DFT results

Q: What does r2SCAN+rVV10 give for MnCaSe2 (space group R-3m)?
A: The ρ is 4.63 g/cc, the formation energy ΔEcp relative to the most competing phases is 54 meV atom⁻¹ and the cohesive energy is 4.35 eV/atom.

Q: What does r2SCAN+rVV10 give for a-(Al2O3)0.575(GeO2)0.425 (remark: a learned potential made the glass)?
A: The mass density is 3.67 g/cc.

Q: What does r2SCAN+rVV10 give for Au4S (space group Pm)?
A: The ρ is 13.95 g/cc, the formation energy ΔEcp relative to the most competing phases is 122 meV atom⁻¹, the cohesive energy is 3.58 eV/atom and the Fermi-level density of states is 0.27 per eV per atom.

Task: estimate the r2SCAN+rVV10 result for BiGeTe3 (space group R3m).
Answer: ρ 7.16 g/cc, formation energy ΔEcp relative to the most competing phases 90 meV atom⁻¹, cohesive energy 2.92 eV/atom and Fermi-level density of states 0.61 per eV per atom

Q: What does r2SCAN+rVV10 give for AlGaH4S2BrCl5 (space group P1)?
A: The ρ is 2.37 g/cc, the formation energy ΔEcp relative to the most competing phases is -30 meV atom⁻¹ and the cohesive energy is 3.15 eV/atom.

Task: estimate the r2SCAN result for CdHgSe2 (space group P4/mmm) (1 + 1 superlattice).
Answer: ρ 8.354 g/cc, average nearest-neighbour interatomic distance 2.858 Å, lattice parameter a 4.042 Å, unit-cell parameter c 5.729 Å, Cd–neighbour distance averaged over the 6 closest atoms 2.860 Å and Hg–neighbour distance averaged over the 6 closest atoms 2.860 Å

Q: What does r2SCAN+rVV10 give for In2TeS4 (space group I4/m)?
A: The ρ is 4.51 g/cc, the formation energy ΔEcp relative to the most competing phases is 48 meV atom⁻¹ and the cohesive energy is 3.38 eV/atom.

Q: What does r2SCAN give for Cu2BaSi (space group Pmmn)?
A: The ρ is 5.75 g/cc, the formation energy ΔEcp relative to the most competing phases is 6 meV atom⁻¹, the cohesive energy is 3.91 eV/atom and the Fermi-level density of states is 0.28 per eV per atom.

Q: What does r2SCAN+rVV10 give for TiTlLi2CsO4 (space group P-1)?
A: The ρ is 5.34 g/cc, the formation energy ΔEcp relative to the most competing phases is 87 meV atom⁻¹ and the cohesive energy is 4.76 eV/atom.

Task: estimate the r2SCAN+U result for RuInNi2O6 (space group R3).
Answer: ρ 6.62 g/cc and formation energy ΔEcp relative to the most competing phases 32 meV atom⁻¹

Q: What does r2SCAN give for SrYB2O6 (space group R-3)?
A: The ρ is 3.672 g/cc, the average nearest-neighbour interatomic distance is 1.575 Å, the lattice parameter a is 5.121 Å, the unit-cell parameter c is 17.57 Å and the Sr-site bond length averaged over the 6 nearest neighbours is 2.541 Å.

Q: What does PBEsol give for CuNiCo (space group P-3m1)?
A: The ρ is 9.41 g/cc, the formation energy ΔEcp relative to the most competing phases is 23 meV atom⁻¹ and the Fermi-level density of states is 0.88 per eV per atom.